crystal, symmetry, functional, result
Ra₂GdNpO₆, "Fm3̄m, No. 225", r2SCAN+U, magnetic polarization J 0.61 T
Sc₈IrAg₂, "C2/m, No. 12", r2SCAN, magnetic polarization J 0.040 T; spin polarization P at the Fermi energy 44 %
Na₂InNpCl₆, "R3, No. 146", r2SCAN+rVV10, magnetic polarization J 0.17 T
Rb₂PaNp₃O₁₂, "P1̄, No. 2", r2SCAN+U, magnetic polarization J 0.066 T
K₃Gd₃P₄S₁₆, "C2/c, No. 15", r2SCAN+rVV10, magnetic polarization J 0.37 T
Ca₂CePuN₄, "P2/m, No. 10", r2SCAN, magnetic polarization J 0.38 T
Cs₂UW₃O₁₂, "P2/m, No. 10", r2SCAN+U, magnetic polarization J 0.039 T; spin polarization P at the Fermi energy 99 %
VFe₂Pd₆, "Fmmm, No. 69", r2SCAN, magnetic polarization J 0.51 T; spin polarization P at the Fermi energy -48 %